Computed values

[r2SCAN meta-GGA] Na2CuO2 [No. 71]: unit cell volume = 188.4 Å³, number of formula units Z = 2
[DFT (PBEsol)] La9Pd2Pt4 [No. 1]: unit cell volume = 400.5 Å³, number of atoms in the cell = 15
[MACE-MPA-0 (machine-learned potential)] In2Al3NP4 [Cm]: unit cell volume (20 atoms) = 402.4 Å³
[r²SCAN+rVV10] Mg3SeS2 [No. 9]: unit cell volume = 565.0 Å³, number of atoms in the cell = 24
[HSEsol] Al3Te2S [No. 8]: cell volume V (Z = 4) = 679.7 Å³
[r²SCAN+rVV10] Cu3Sb [P63/mmc]: volume of the conventional unit cell = 114.7 Å³, number of formula units Z = 2
[r2SCAN meta-GGA] CsRhTiS3 [No. 11]: volume of the unit cell = 280.9 Å³, number of atoms in the cell = 12
[DFT (PBEsol)] YPdGe2 [No. 166]: unit cell volume (hexagonal axes) = 224.3 Å³, number of atoms in the cell = 12, volume per atom = 18.69 Å³
[SevenNet-l3i5 (machine-learned potential)] MoRh2Al3 [P4/mmm] (remark: doubtful: it relaxed to a cell whose proportions differ from the given one's by over 8%): unit cell volume (6 atoms) = 84.58 Å³, volume per atom = 14.10 Å³
[r2SCAN meta-GGA] Mg2BiSbO6 [R-3]: cell volume (hexagonal axes, 30 atoms) = 377.8 Å³
[rev-vdW-DF2] Pb4SSeTe2 [No. 6]: volume of the conventional unit cell = 251.7 Å³, number of formula units Z = 1, volume per atom = 31.46 Å³
[r2SCAN meta-GGA] Au4AgSn3 [No. 25]: volume of the unit cell = 177.7 Å³, number of atoms in the cell = 8